Pb2InTaO6 (space group R3), temperature: 300, bands: hse06, carriers: holes, doping: 19; strained cells' levels (r²SCAN, without spin-orbit coupling); holes' deformation potential: 1.9 eV
Sr2CdN2 (space group I4/mmm, #139), temperature: 300, bands: hse06, carriers: holes, doping: 19; strained cells' levels (r²SCAN, without spin-orbit coupling); holes' deformation potential: 2.0 eV
GaPN2 (space group Pc), temperature: 300, bands: hse06, carriers: holes, doping: 19; strained cells' levels (r²SCAN, without spin-orbit coupling); holes' deformation potential: 1.8 eV